We ran r2SCAN meta-GGA on the yttrium rhodium platinum boride YRh₂PtB [P4/mmm] and found that its plasma frequency is 1.68 eV, its rms Fermi velocity is 6.48 ×10⁵ m/s, its resistivity times mean free path is 118 ×10⁻¹⁶ Ω m², its lowest plasma frequency is 1.27 eV, its highest plasma frequency is 1.85 eV and its resistivity times mean free path along best axis is 99.2 ×10⁻¹⁶ Ω m².
When C₁₅H₁₂N₄O [P-1] is calculated with r2SCAN+rVV10, the hole mass (at 17° from b) is 5.5 m_e, the hole mass (at 9° from a) is 9.8 m_e and the hole mass (at 5° from the normal to the ab plane) is 25 m_e.
When GdK₃P₂S₈ [P2₁] is calculated with r2SCAN+rVV10, the electrons per atom (filled shells, K 3p) is 6.0, the band centre from the valence band top (filled shells, K 3p) is -13.02 eV, the electrons per atom (filled shells, Gd 5d) is 1.8, the electrons per atom (filled shells, Gd 4f) is 7.1, the band centre from the valence band top (filled shells, Gd 4f) is -4.52 eV and the electrons per atom (filled shells, P 3p) is 2.8.
We ran r2SCAN+rVV10 with HSE06 band edges on hexagonal MoS₂ (0001) covered by hexagonal BN (0001) and found that its valence offset (film less substrate) is -0.550 eV and its conduction offset (film less substrate) is 3.52 eV.
We ran r2SCAN+rVV10 on the cesium rhenium sulfide Cs₅Re₃S₇ [Cm] and found that its mean Bader basin volume (Cs) is 37.2 Å³, its mean Bader basin volume (Re) is 13.3 Å³ and its mean Bader basin volume (S) is 30.0 Å³.
We ran r2SCAN meta-GGA on the zinc chromium oxide ZnCrO₄ [C2/m] and found that its density is 4.10 g/cm³.
We ran r2SCAN+D4 on Ge₂Si₅H₂ [Cm] and found that its barrier to sliding is 1.11 meV/Å² and its barrier to sliding, at the harder gap if there are two is 1.11 meV/Å².
We ran r2SCAN+rVV10 with HSE06 band edges on trigonal SiO₂ (01-11) covered by rhombohedral LiCoO₂ (0001), fit 2 and found that its valence offset (film less substrate) is 2.09 eV and its conduction offset (film less substrate) is -1.53 eV.
We ran HSE06 hybrid DFT on the selenium 3d5/2 core state in SeS₂ [P1] and found that its binding energy from the valence band top is 53.60 eV.
We ran r2SCAN+U on the barium ytterbium nickel oxide BaYb₂NiO₅ [Immm] and found that its distance to the next valence band of its spin is 0.29 eV.
We ran r2SCAN+rVV10 on AcTe3 [Cmcm] and found that its net moment is 0.0 μB/atom.
When the francium manganese sulfide Fr₂Mn₃S₄ [Ibam] is calculated with r2SCAN+rVV10, the mean electron mass is 3.30 m_e.
We ran r2SCAN meta-GGA on MgCaLi₂Br₄Cl₂ [P1] and found that its mean electronic relative permittivity is 3.040 and its long-wavelength refractive index (mean over directions) is 1.744.
When Cs3Pb2(CO3)3I [C2/m] is calculated with r2SCAN meta-GGA, the bulk over shear modulus is 2.14, the longitudinal sound speed is 2.45 km/s, the transverse sound speed is 1.31 km/s, the mean sound speed is 1.47 km/s, the Debye temperature is 155 K and the minimum lattice thermal conductivity is 0.36 W/(m K).
We ran r2SCAN-L on B4 ZnO (+1.5% shear strain between [0001] and [11-20]) and found that its energy relative to the unstrained cell is 0.337 meV/atom and its shear stress is 0.570 GPa.
When W₃Al intermetallic [Pm-3n] is calculated with Ziman's formula (on r2SCAN's electron-phonon coupling, with PBEsol's spin-orbit correction), the rise of the phonon-limited resistivity with temperature at 300 K is 0.363 % per K.